Task: estimate the PBE result for TlHgCl₃ (space group Pnma) (remark: it relaxed far from the starting structure).
Answer: formation energy -0.82 eV/atom

Q: What does PET-MAD-S 1.6 (machine-learned potential) give for Sn₅Ge₄Si₃ (space group P3m1)?
A: The lowest optical phonon at the zone centre (negative if imaginary) is 25.31 cm⁻¹.

Task: estimate the r2SCAN result for SrIrO4 (space group Pbcm).
Answer: volume 12.6 Å³/atom

Q: What does HSE06 give for an As-on-Se substitution in Be₂TeSe (space group I4̄2d)?
A: The transition level above valence band (0/-1) is 0.62 eV and the transition level below conduction band (0/-1) is 2.34 eV.